Computed values

NiBi2 [C2/m]; r2SCAN meta-GGA; root-mean-square Fermi velocity: 5.65 10⁵ m/s; ratio of the middle to the lowest plasma frequency: 1.2
BaAu2Sb2 [P4/nmm]; r2SCAN meta-GGA; root-mean-square Fermi velocity: 6.57 10⁵ m/s; ratio of the middle to the lowest plasma frequency: 1.9
RaZr4S8 [R-3m]; r2SCAN meta-GGA; root-mean-square Fermi velocity: 4.27 10⁵ m/s; ratio of the middle to the lowest plasma frequency: 5.6
RbW4S8 [P-1]; r2SCAN+rVV10; root-mean-square Fermi velocity: 4.43 10⁵ m/s; resistivity times mean free path: 89.2 10⁻¹⁶ Ω m²; highest plasma frequency: 2.70 eV; ratio of the highest to the middle plasma frequency: 7.1